[PET-OMAD-S (machine-learned potential)] Zr₃Te₂Se (R32): volume of the unit cell (hexagonal axes) = 398.6 Å³, number of atoms in the cell = 18
[DFT (PBE)] zincblende magnesium sulphide: cell volume (Z = 4) = 184.9 Å³
[r2SCAN meta-GGA] Sr4Ir4Ga2SiGe (I4mm): cell volume V (24 atoms) = 559.7 Å³, volume per atom = 23.32 Å³
[MACE-MPA-0 (machine-learned potential)] NdMn6Si3Ge3 (P3m1): unit cell volume (Z = 1) = 186.4 Å³
[DFT (PBEsol)] Mg3ScTe4 (Cmmm): cell volume = 411.7 Å³, number of formula units Z = 2
[rVV10] YCu₂ (Imma): volume of the unit cell (12 atoms) = 219.5 Å³
[r2SCAN+rVV10] C12H8N2O6U (Cc): unit cell volume = 1218 Å³, number of formula units Z = 4
[optPBE-vdW] Ta₂Co₃Ru₃ (Fmmm): cell volume (32 atoms) = 434.9 Å³
[PET-OMAD-S+D3(BJ) (machine-learned potential)] beta-LiAsSe₂: unit cell volume = 307.9 Å³, number of atoms in the cell = 16
[HISS] RaBaSe2 (R-3m): conventional cell volume (hexagonal axes, 12 atoms) = 455.0 Å³
[r2SCAN meta-GGA] V₃RuN (Pm3̄m): unit cell volume (Z = 1) = 58.95 Å³, volume per atom = 11.79 Å³
[MACE-MPA-0 (machine-learned potential)] CaMg2Hf9P3 (P-3m1): unit-cell volume = 341.3 Å³, number of formula units Z = 1, volume per atom = 22.75 Å³
[optB86b-vdW] WSSe (P3̄m1): volume of the conventional unit cell = 115.9 Å³, number of formula units Z = 2
[vdW-DF3-opt2] LiNdTe₅Se (P2₁/m): cell volume (16 atoms) = 467.8 Å³
[PET-OMat-S (machine-learned potential)] In₅AlP₄Sb₂ (Pmm2): volume of the unit cell = 341.6 Å³, number of atoms in the cell = 12, volume per atom = 28.46 Å³
[r2SCAN meta-GGA] CaLa2Ni3Pt6 (R-3m): conventional cell volume (hexagonal axes, Z = 3) = 641.5 Å³, volume per atom = 17.82 Å³